Simulation summary

Al2GaInN4 (I-42m, #121), (001) biaxial strain, ε = +2.4% by PET-OMat-S (machine-learned potential) => lowest optical phonon at the zone centre (negative if imaginary) 165.6 cm⁻¹
Ga4GeSb2Te (I-42m), temperature: 300 by HSE06 => lattice thermal conductivity along c at 300 K by the Boltzmann equation in HSE06 12.04 W/(m K)
Co2Al (P-3m1) by r2SCAN => log moment slope with log volume 0.88, hydrostatic bulk modulus 174 GPa
Rb5Br4F (I4, #79) by r2SCAN+rVV10 => nearest neighbours (Rb–F) 2.73 Å, nearest neighbours (Rb–Br) 3.29 Å
Gd2Sc2BI5 (C2/m) by r2SCAN+rVV10 => mean Bader charge (Gd) 1.51 e, mean Bader charge (Sc) 1.53 e, mean Bader charge (B) -2.44 e, mean Bader charge (I) -0.73 e
AlGaCaS4 (Cmcm, #63), neutral vacant Al site, 56-atom supercell by B1WC (remark: doubtful) => calculated widest gap near the Fermi level 0.810 eV, calculated gap between filled and empty levels 0.810 eV
AuPd2Sb (Fm-3m, #225) by r2SCAN => elastic constant (C11) 155 GPa, elastic constant (C12) 142 GPa, elastic constant (C44) 42.4 GPa
NaCl-type thorium monoselenide (100)/tetragonal tin dioxide (100) interface by r2SCAN+rVV10 (remark: this method failed a lab check: work of separation) => work of separation 2.97 J/m²
Mo5W2V5 (C2/m, #12) by r2SCAN (remark: metallic, and in good metals electrons carry most of the heat) => bulk over shear modulus 2.84, longitudinal sound speed 5.92 km/s, transverse sound speed 2.89 km/s, mean sound speed 3.25 km/s, Debye temperature 396 K, minimum lattice thermal conductivity 1.1 W/(m K)
PtCo4Fe (P6/mmm, #191), [0001]–[11-20] shear strain: +4.5% by r2SCAN+rVV10 (remark: doubtful: the average over energy may be far from the value at the Fermi level itself, and can even change the other way) => density of states within about 0.2 eV of the Fermi level 0.720 states/eV per atom
Co2TiSc3 (Cmcm, #63) by r2SCAN => magnetic moment 0.31 μB/atom
GeO (Pca21, #29) by r2SCAN and r2SCAN+rVV10 => largest Pockels coefficient 2.42 pm/V, largest n3r 27.7 pm/V, largest n3r over the permittivity along the field 2.36 pm/V
hcp Pd (P63/mmc) by HSE06 => calculated band gap 0.00 eV [expt.: Pd (phase not stated): band gap = 0 eV (a metal, no gap)]
ZnLa2P (Cmcm, #63) by r2SCAN+rVV10 => electrons per atom (filled shells, P 3p) 3.8, band centre from the Fermi level (filled shells, P 3p) -2.35 eV
Cu4Pt2Ni (P1, #1) by r2SCAN => states at the Fermi level per eV per atom of its element (Ni 3d) 1.44, states at the Fermi level per eV per atom of its element (Pt 5d) 0.64, states at the Fermi level per eV per atom of its element (Cu 3d) 0.17
RuLaBa2O6 (R-3, #148), +1.5% equibiaxial strain in (0001), other strain components zero by r2SCAN (remark: not the ground state) => magnetic moment 0.30 μB/atom